First-principles data

[r²SCAN+U] CuMoO3 in R-3c, No. 167: volume of the conventional unit cell (hexagonal axes, Z = 6) = 321.9 Å³